tetragonal SrPd2Al9 intermetallic (space group I41/amd, tetragonal) was studied in r2SCAN, where its E_hull equals 22 meV/atom, its cohesive energy per atom equals 3.96 eV per atom, its Fermi-level density of states equals 0.39 per eV per atom, its unrenormalised electronic heat capacity coefficient equals 11.0 mJ/(mol K²) and its calculated density equals 4.33 g/cm³.